tetragonal GaKGeS4 (#82) by HSE06 → volume of the conventional unit cell (14 atoms) 368.9 Å³, volume per atom 26.35 Å³
tetragonal IrTi5 (#123) by r2SCAN+D3(BJ)-ATM → volume of the conventional unit cell 97.01 Å³, number of formula units Z 1
CuHg2AsSe4 (Cmc21) by r2SCAN+rVV10 → volume of the conventional unit cell 802.6 Å³, number of atoms in the cell 32, volume per atom 25.08 Å³
trigonal ZnRh3Zr2 (#164) by r2SCAN → volume of the conventional unit cell (12 atoms) 194.8 Å³, volume per atom 16.23 Å³
hexagonal VNbZrN3 (#182) by HSE06 → volume of the conventional unit cell 129.7 Å³, number of formula units Z 2
monoclinic B3N2P (#8) by MACE-MPA-0 (machine-learned potential) (remark: doubtful) → volume of the conventional unit cell (12 atoms) 123.6 Å³, volume per atom 10.30 Å³
rhombohedral BiSiS3 (#148) by r2SCAN+rVV10 → volume of the conventional unit cell (hexagonal axes, 30 atoms) 729.3 Å³, volume per atom 24.31 Å³
tetragonal AuZr2Sb3 (#115) by r2SCAN+rVV10 → volume of the conventional unit cell (Z = 1) 136.9 Å³
tetragonal InB2P2As (#119) by SevenNet-0 (machine-learned potential) → volume of the conventional unit cell (Z = 2) 194.2 Å³, volume per atom 16.18 Å³
orthorhombic NiIrSi2 (#31) by PBE → volume of the conventional unit cell (8 atoms) 108.3 Å³
MgSc2SnO6 (R3) by LDA → volume of the conventional unit cell (hexagonal axes, Z = 3) 334.9 Å³
orthorhombic ordered AgSn0.5Ge0.5Te2 (#42) by r2SCAN+rVV10 → volume of the conventional unit cell (32 atoms) 1013 Å³